Crystal; Symmetry; Method; Result
calcioaravaipaite (Ca₂PbAlF₉); -; r²SCAN+rVV10; "rms displacement at 298 K (Ca, a) 0.081 Å; rms displacement at 298 K (Ca, b) 0.081 Å; rms displacement at 298 K (Ca, c) 0.084 Å; rms displacement at 298 K (Pb, a) 0.111 Å; rms displacement at 298 K (Pb, b) 0.110 Å; rms displacement at 298 K (Pb, c) 0.095 Å"
Sr₇Ru₄O₁₉; C2/m, No. 12; r²SCAN; "rms displacement at 298 K (O, a) 0.099 Å; rms displacement at 298 K (O, b) 0.112 Å; rms displacement at 298 K (O, c) 0.102 Å"
novgorodovaite (Ca₂(C₂O₄)Cl₂·2H₂O); -; r²SCAN; "rms displacement at 298 K (Ca, a) 0.087 Å; rms displacement at 298 K (Ca, b) 0.094 Å; rms displacement at 298 K (Ca, c) 0.100 Å; rms displacement at 298 K (H, a) 0.167 Å; rms displacement at 298 K (H, b) 0.169 Å; rms displacement at 298 K (H, c) 0.183 Å"
CaAuIn₂; Cmcm, No. 63; r²SCAN; "rms displacement at 298 K (In, a) 0.105 Å; rms displacement at 298 K (In, b) 0.105 Å; rms displacement at 298 K (In, c) 0.091 Å"
NiGaO₃; P-1, No. 2; r²SCAN+U; "rms displacement at 298 K (O, a) 0.065 Å; rms displacement at 298 K (O, b) 0.064 Å; rms displacement at 298 K (O, c) 0.067 Å"
Ca₂SF₂; P-3m1, No. 164; r²SCAN; "rms displacement at 298 K (Ca, c) 0.081 Å; rms displacement at 298 K (Ca, perpendicular to c) 0.085 Å; rms displacement at 298 K (S, c) 0.082 Å; rms displacement at 298 K (S, perpendicular to c) 0.082 Å; rms displacement at 298 K (F, c) 0.091 Å; rms displacement at 298 K (F, perpendicular to c) 0.105 Å"
Ca2YAgS4; P2/m; r²SCAN; "rms displacement at 298 K (Y, a) 0.085 Å; rms displacement at 298 K (Y, b) 0.083 Å; rms displacement at 298 K (Y, c) 0.099 Å; rms displacement at 298 K (S, a) 0.092 Å; rms displacement at 298 K (S, b) 0.093 Å; rms displacement at 298 K (S, c) 0.093 Å"
Cr₂TiS₄; C2/m, No. 12; r²SCAN; "rms displacement at 298 K (Cr, a) 0.075 Å; rms displacement at 298 K (Cr, b) 0.073 Å; rms displacement at 298 K (Cr, c) 0.070 Å; rms displacement at 298 K (Ti, a) 0.073 Å; rms displacement at 298 K (Ti, b) 0.080 Å; rms displacement at 298 K (Ti, c) 0.080 Å"
CaNiSi₂; Cmcm, No. 63; r²SCAN; "rms displacement at 298 K (Si, a) 0.093 Å; rms displacement at 298 K (Si, b) 0.076 Å; rms displacement at 298 K (Si, c) 0.077 Å"
Sc₃AlO₆; Cmc2₁, No. 36; r²SCAN; "rms displacement at 298 K (Sc, a) 0.064 Å; rms displacement at 298 K (Sc, b) 0.069 Å; rms displacement at 298 K (Sc, c) 0.063 Å; rms displacement at 298 K (Al, a) 0.072 Å; rms displacement at 298 K (Al, b) 0.064 Å; rms displacement at 298 K (Al, c) 0.055 Å"
Mo₂O₃; R-3c, No. 167; r²SCAN+U; "rms displacement at 298 K (Mo, c) 0.058 Å; rms displacement at 298 K (Mo, perpendicular to c) 0.059 Å; rms displacement at 298 K (O, c) 0.075 Å; rms displacement at 298 K (O, perpendicular to c) 0.072 Å"
wurtz-stannite AgCd₂GaS₄; -; r²SCAN; "rms displacement at 298 K (Ag, a) 0.173 Å; rms displacement at 298 K (Ag, b) 0.178 Å; rms displacement at 298 K (Ag, c) 0.163 Å; rms displacement at 298 K (Cd, a) 0.129 Å; rms displacement at 298 K (Cd, b) 0.135 Å; rms displacement at 298 K (Cd, c) 0.136 Å"
ordered Ba₀.₅Sr₁.₅Ge; Pmc2₁, No. 26; r²SCAN; "rms displacement at 298 K (Ba, a) 0.142 Å; rms displacement at 298 K (Ba, b) 0.133 Å; rms displacement at 298 K (Ba, c) 0.126 Å; rms displacement at 298 K (Sr, a) 0.134 Å; rms displacement at 298 K (Sr, b) 0.125 Å; rms displacement at 298 K (Sr, c) 0.137 Å"
Gd₂SnS₅; Pbam, No. 55; r²SCAN; "rms displacement at 298 K (S, a) 0.086 Å; rms displacement at 298 K (S, b) 0.085 Å; rms displacement at 298 K (S, c) 0.082 Å"
Sr3YFeO6; R-3c; r²SCAN+U; "rms displacement at 298 K (Sr, c) 0.076 Å; rms displacement at 298 K (Sr, perpendicular to c) 0.076 Å; rms displacement at 298 K (Y, c) 0.057 Å; rms displacement at 298 K (Y, perpendicular to c) 0.069 Å; rms displacement at 298 K (Fe, c) 0.060 Å; rms displacement at 298 K (Fe, perpendicular to c) 0.073 Å"
MnGe2O6; P42/mnm; r²SCAN+U; "rms displacement at 298 K (Mn, c) 0.044 Å; rms displacement at 298 K (Mn, perpendicular to c) 0.049 Å; rms displacement at 298 K (Ge, c) 0.045 Å; rms displacement at 298 K (Ge, perpendicular to c) 0.052 Å; rms displacement at 298 K (O, c) 0.055 Å; rms displacement at 298 K (O, perpendicular to c) 0.066 Å"